First-principles data

Ag$_3$SnAs$_7$ (P2$_1$/m) by DFT (r2SCAN) -> net moment 0.00 μB/atom